| crystal | symmetry | method | average interband ε₂ between 800 and 2500 nm |
|---|---|---|---|
| La4YS5 | I4/m | r2SCAN | 5.1 |
| Nb4AlSnC2 | P-6m2 | r2SCAN | 33 |
| Mn3Co | P4/mmm | r2SCAN | 19 |
| BaInSn3 | Cmcm | r2SCAN | 18 |
| hexagonal As1 Hf4 N2 Sn1 | P-6m2 | r2SCAN | 33 |
| NaWO3 | Pm-3m | r2SCAN+U | 17 |
| Ca4GeSb | P4/mmm | r2SCAN | 0.79 |
| NaCl-type DyS | - | r2SCAN | 1.8 |